Computed values

* BiSbS2F2 in Pmn21: r2SCAN+D3(BJ) cell volume V 224.3 Å³, number of atoms in the cell 12, volume per atom 18.69 Å³
* CuTa in P4/mmm, #123: r2SCAN+rVV10 cell volume V 29.41 Å³, number of formula units Z 1, volume per atom 14.71 Å³
* half-Heusler YPdBi in F-43m: DFT (LDA) cell volume V 283.1 Å³, number of atoms in the cell 12
* BaMgSnS4 in I-4: DFT (r2SCAN) cell volume V 395.2 Å³, number of formula units Z 2, volume per atom 28.23 Å³
* In3RhBa3 in C2/m, #12: DFT (r2SCAN) cell volume V 969.1 Å³, number of atoms in the cell 28
* VMnLi4P3O12 in P1, #1: DFT (PBEsol) cell volume V (Z = 2) 466.5 Å³
* GaBN2 in P3m1, #156: optB88-vdW cell volume V (Z = 1) 35.50 Å³, volume per atom 8.874 Å³
* VTiTa4N6 in P-6, #174: DFT (PBEsol) cell volume V (12 atoms) 128.1 Å³
* TiHf4BN4 in I4/m, #87: SCAN+rVV10 cell volume V (20 atoms) 228.6 Å³, volume per atom 11.43 Å³
* Ce3In in Pm-3m: DFT (LDA) cell volume V 99.25 Å³, number of atoms in the cell 4
* NaSbO3 in Cmcm: MACE-MPA-0+D3(BJ) (machine-learned potential) cell volume V (Z = 8) 461.7 Å³
* Ag2Y3La in P4/mmm, #123: r2SCAN+SOC cell volume V 166.7 Å³, number of formula units Z 1, volume per atom 27.79 Å³
* LaCu in P63/mmc: DFT (r2SCAN) cell volume V 101.1 Å³, number of atoms in the cell 4
* GdHCl in R-3m: r2SCAN+rVV10 cell volume V (hexagonal axes, 18 atoms) 342.9 Å³, volume per atom 19.05 Å³
* B2 cesium chloride: PBE+D3(BJ) cell volume V (2 atoms) 70.40 Å³, volume per atom 35.20 Å³
* potassium niobate in C2/m, #12: MACE-MPA-0 (machine-learned potential) cell volume V 332.8 Å³, number of formula units Z 4